| crystal | space group | method | permittivity at 633 nm (ε1) | permittivity at 633 nm (ε2) |
|---|---|---|---|---|
| In1 Sn1 Y2 | P4/mmm | DFT-r2SCAN | 1.6 | 19 |